With a dielectric-dependent hybrid + spin-orbit coupling, we obtain for a Ca0.5Pb0.5SnO3/SrSnO3 heterostructure, (001) orientation, at the in-plane lattice constant of Ca0.5Pb0.5SnO3 (remark: this method failed a lab check: barrier for electrons) a conduction band offset of SrSnO3 with respect to Ca0.5Pb0.5SnO3 of -0.307 eV. With r2SCAN with HSE06 band edges, we obtain for a vacant O site (Va_O) in tetragonal perovskite PbTiO3 (at (0.5, 0.5, 0.84) on the 1b Wyckoff position) (remark: further charges may be stable) a (2+/0) charge transition level above the VBM of 2.43 eV and a (2+/0) charge transition level below the CBM of 0.63 eV.